DFT results

formula	space group	method	result
HfZrTi2Nb4Ge4	Amm2	PBEsol	unit-cell volume 416.1 Å³; number of formula units Z 2
BiPd2ZrS6	P-1	r²SCAN+rVV10	unit cell volume (80 atoms) 1809 Å³; volume per atom 22.61 Å³
In2GaAlS6	R3	PBE	unit cell volume (hexagonal axes) 613.5 Å³; number of formula units Z 3
bixbyite Lu2O3	-	rev-vdW-DF2	cell volume V 1112 Å³; number of atoms in the cell 80
SnHfS4	P-3m1	PET-OMAD-S+D3(BJ) (machine-learned potential)	cell volume V 124.2 Å³; number of atoms in the cell 6
CsCu3TiSe4	P21/m	r2SCAN	unit cell volume (18 atoms) 449.5 Å³
Lu(SeO3)Cl	Pnma	HSE06	unit-cell volume (Z = 4) 435.6 Å³
RuPdZnGa	F-43m	r2SCAN	unit cell volume 218.2 Å³; number of atoms in the cell 16; volume per atom 13.64 Å³
C17H19NO2S	Cc	r²SCAN+rVV10	volume of the conventional unit cell 1469 Å³; number of formula units Z 4
LaO2	C2/m	WC	volume of the conventional unit cell 182.2 Å³; number of formula units Z 4
Sr2Mn4PbGe3	Amm2	SOGGA	unit-cell volume 381.1 Å³; number of formula units Z 2
V3Sn	Pm-3n	r2SCAN	volume of the conventional unit cell (Z = 2) 127.0 Å³; volume per atom 15.88 Å³
TiCo7	P-6m2	MACE-MPA-0 (machine-learned potential)	volume of the conventional unit cell 90.38 Å³; number of atoms in the cell 8; volume per atom 11.30 Å³
Ag3Cu	I4/mmm	r2SCAN	volume of the conventional unit cell (Z = 2) 127.1 Å³
Ta4GaTeSe3S4	R3m	PET-MAD-S 1.6 (machine-learned potential)	conventional cell volume (hexagonal axes) 864.0 Å³; number of atoms in the cell 39; volume per atom 22.15 Å³
baddeleyite (ZrO2)	-	rigid-ion Morse (force field)	unit cell volume 141.6 Å³; number of formula units Z 4; volume per atom 11.80 Å³
CsRb2Ag3Sb2	R-3m	r²SCAN+rVV10	cell volume (hexagonal axes) 806.6 Å³; number of atoms in the cell 24; volume per atom 33.61 Å³
InAl4N3As2	R3m	PBEsol	unit cell volume (hexagonal axes, Z = 3) 470.4 Å³
Hf2Mn3Ru	R-3m	PET-OMat-S (machine-learned potential)	cell volume V (hexagonal axes) 267.4 Å³; number of formula units Z 3; volume per atom 14.86 Å³
YLuNb2O8	C2	HSE06	unit cell volume 289.3 Å³; number of formula units Z 2
SrGa2O4	Fd-3m	MACE-MPA-0 (machine-learned potential)	cell volume (Z = 8) 735.6 Å³; volume per atom 13.14 Å³
Rb2Sr(CO3)2	R-3m	r2SCAN	unit cell volume (hexagonal axes, Z = 3) 522.4 Å³
HfZrWC3	P63mc	r2SCAN	unit cell volume 141.0 Å³; number of formula units Z 2; volume per atom 11.75 Å³
YRu3Ni2	P6/mmm	PET-OMat-S (machine-learned potential)	unit cell volume (6 atoms) 93.38 Å³; volume per atom 15.56 Å³
CeRuPN	P4/nmm	r2SCAN	volume of the conventional unit cell 131.0 Å³; number of atoms in the cell 8
In4AlP4Bi	Imm2	r²SCAN+SOC	volume of the unit cell 534.6 Å³; number of formula units Z 2
A15 V3Ir	Pm-3n	rVV10	volume of the conventional unit cell (8 atoms) 111.5 Å³; volume per atom 13.94 Å³
Pt2Al	Fm-3m	MACE-MPA-0 (machine-learned potential)	cell volume V (12 atoms) 196.4 Å³; volume per atom 16.37 Å³
Mg4RhZn	P4/mmm	PBEsol	volume of the unit cell (6 atoms) 106.2 Å³
YbPO4	I41/amd	revTPSS	unit cell volume 282.7 Å³; number of formula units Z 4
V2WSi2	P4/mbm	rMS-RPBEl	unit cell volume (Z = 2) 134.4 Å³; volume per atom 13.44 Å³
Li6Ba4TaNbN8	C2	PBEsol	unit-cell volume (40 atoms) 598.6 Å³; volume per atom 14.96 Å³